At the HSE06 level, rhombohedral B2 Mg1 O6 Si1 [R-3] shows a volume of the conventional unit cell (hexagonal axes) of 245.7 Å³ and a number of atoms in the cell of 30.
According to r2SCAN+D3(BJ), monoclinic Ir1 Mo3 Pt2 [P2/m] has a volume of the conventional unit cell of 177.5 Å³ and a number of formula units Z of 2.